r2SCAN+rVV10 with HSE06 band edges predicts that a PdTe2 contact to ML MoS2 (remark: this method failed a lab check: a barrier's change between two contacts, against spectra) has an n-type Schottky barrier height of 0.659 eV and a p-type Schottky barrier height of 1.42 eV.
HSE06 with spin–orbit coupling predicts that SnGeS2 [Pmc21] has an intrinsic Seebeck coefficient at 600 K with DOS scattering of 275 μV K⁻¹.
DFT-r2SCAN gives Zr4RhSi [I422] an abs. cross section per particle volume (small sphere in water, 400–700 nm) of 16 μm²/μm³ and an abs. cross section per particle volume (small sphere in water, 700–1350 nm) of 3.7 μm²/μm³.
DFT-r2SCAN predicts that the (010) surface of Ti5TaCo6 [Cmmm] (18.8 Å film) (remark: doubtful) has a calculated bandgap energy of 0.00 eV.
DFT-HSE06 predicts that BaMgSi [Pnma] has a calculated minimum direct energy gap of 0.36 eV, a calculated band gap including spin-orbit coupling of 0.35 eV and a calculated direct gap E_g,dir with spin-orbit coupling included of 0.35 eV.
r2SCAN+rVV10 predicts that the Pm-3m Ca3BiN (110)/F-43m NbFeSb (110) interface has an interfacial work of separation of 1.40 J/m^2, a minimum atom–atom distance between film and substrate of 1.92 Å and a dipole-induced potential shift at the interface of -2.56 eV.
DFT-r2SCAN predicts that Ti2NbN [R-3m] has a V_zz at the Ti nucleus of -0.03 ×10²¹ V/m², a V_zz at the Nb nucleus of -2.24 ×10²¹ V/m², a (V_xx − V_yy)/V_zz at the Nb site of 0.00, a modulus of the niobium nuclear quadrupole coupling e²Qq/h of 17.4 MHz, a highest NQR transition frequency for Nb of 2.89 MHz and a V_zz at the N nucleus of -0.15 ×10²¹ V/m².
DFT-HSE06 predicts that the Mg_In defect in Sr2InTaO6 [C2/m] has a (+1/+2) thermodynamic transition level above the valence band edge of 0.68 eV, a (+1/+2) thermodynamic transition level below the conduction band edge of 5.05 eV, a (-1/+1) thermodynamic transition level above the valence band edge of 0.94 eV and a (-1/+1) thermodynamic transition level below the conduction band edge of 4.78 eV.
HSE06 with spin–orbit coupling gives holes in CsAg(NO3)2 [C2/m] (remark: The holes are so heavy that they may hop rather than move in bands, which the calculation assumes) a Seebeck coefficient (1e+18 cm⁻³ doping, 300 K) of 798 μV K⁻¹, a Seebeck coefficient (1e+19 cm⁻³ doping, 300 K) of 600 μV K⁻¹, a Seebeck coefficient (1e+20 cm⁻³ doping, 300 K) of 401 μV K⁻¹ and a Seebeck coefficient (1e+21 cm⁻³ doping, 300 K) of 199 μV K⁻¹.
DFT-r2SCAN gives a-Al31.2Mg11O57.8 (remark: a learned potential made the glass) a per-atom formation energy of -3.064 eV per atom.
DFT-r2SCAN gives the 121Sb Mössbauer spectrum of Hf3Zr3AlSb2 [P-62m] a Sb isomer shift relative to InSb of 2.36 mm/s, an antimony nuclear quadrupole coupling e²Qq of -0.81 mm/s, a V_zz at the Sb nucleus of 1.85 ×10²¹ V/m² and a (V_xx − V_yy)/V_zz at the Sb site of 0.00.
r2SCAN+U+rVV10 predicts that Ti3SeCl7 [P3] has an effective DOS N_v (T = 300 K) of 9.7e+20 per cm³, an E(VB) − E(VB−1) in the spin channel of the valence-band maximum of 0.00 eV and an energy spacing ΔE between the α- and β-spin valence-band tops of 1.24 eV.
r2SCAN+U gives AgMo(SO4)2 [C2/m] a V_zz at the Ag nucleus of -5.72 ×10²¹ V/m², a (V_xx − V_yy)/V_zz at the Ag site of 0.61, a V_zz at the Mo nucleus of -1.23 ×10²¹ V/m², a (V_xx − V_yy)/V_zz at the Mo site of 0.86, a modulus of the molybdenum nuclear quadrupole coupling e²Qq/h of 0.652 MHz and a highest NQR transition frequency for Mo of 0.176 MHz.
DFT-r2SCAN predicts that BaCu2F8 [P-1] has a m(Cu) of 1.19 μ_B.
DFT-PBEsol gives the Bi_Te defect (6-fold site) in a sheet of As4S3Te3 (substituted fraction x = 1/6) a ΔE_sub of 0.88 eV.
DFT-r2SCAN predicts that α-calcium silicon nitride has a Ca a-axis RMS displacement at 298 K of 0.104 Å, a root-mean-square displacement of calcium atoms along b at 298 K of 0.100 Å, a root-mean-square displacement of calcium along the c axis at 298 K of 0.080 Å, a Si a-axis RMS displacement at 298 K of 0.059 Å, a root-mean-square displacement of silicon atoms along b at 298 K of 0.058 Å and a root-mean-square displacement of silicon along the c axis at 298 K of 0.055 Å.